First-principles data

With r2SCAN+rVV10 with HSE06 band edges, we obtain for P42/mnm IrO2(100) on P63/mmc GaSe(0001), fit 2 (remark: this method failed a lab check: a barrier's change between two metals on one substrate) a ΦBn of 1.04 eV and a ΦBp of 0.758 eV.
With r2SCAN+U, we obtain for trigonal barium mercury nickel fluoride (BaHgNiF6) (P-31c) an energy above hull (E_hull) of 55 meV atom⁻¹, a theoretical density of 5.51 g/cc and an energy of formation including the spin-orbit interaction of -2.665 eV/atom.
Calculations on rhombohedral La8GeBi3Te4 (R-3m) with r2SCAN+rVV10 yield a bulk modulus B of 57 GPa.
With r2SCAN with HSE06 band edges, we obtain for fluorine substituting for oxygen in brannerite-type V2MgO6 (C2/m) (atomic position 4i: 0.35, 0, 0.89) a PL band width W(300 K) for hole capture by the 0 state of 0.52 eV.
Calculations on Ca3Ga3SbSi2O14 (P321) with r2SCAN yield a ⟨V_Bader⟩(Ca) of 12.5 Å^3, a ⟨V_Bader⟩(Ga) of 7.9 Å^3, a ⟨V_Bader⟩(Sb) of 8.8 Å^3, a ⟨V_Bader⟩(Si) of 2.9 Å^3 and a ⟨V_Bader⟩(O) of 14.9 Å^3.
With r2SCAN+rVV10 shifted to the HSE06 gap, we obtain for monoclinic strontium cerium thorium phosphide (Sr3CeTh2P6) (C2/m) a calculated onset energy in excess of the band gap Eg of 0.41 eV, a lowest photon energy with direct absorption coefficient α_dir ≥ 10 μm⁻¹ of 1.51 eV, a 589 nm absorption coefficient due to k-conserving transitions of 32 per μm and an ideal solar conversion efficiency of a 0.5 micron thick PV cell without phonon-assisted absorption of 21.1 %.
With PBEsol, we obtain for rhombohedral HgGeF6 (R-3) a wavenumber of the lowest-lying optical phonon at the Brillouin zone centre (negative if imaginary) of 97.39 1/cm, a ⟨ε∞⟩ of 2.671 and a long-wavelength refractive index n∞ averaged over polarisation directions of 1.634.
Calculations on orthorhombic intermetallic Ti6CrRh5 (Cmmm) with r2SCAN yield an absorptive part of the interband relative permittivity at 3 eV of 16 and an absorptive part of the interband relative permittivity at 5 eV of 12.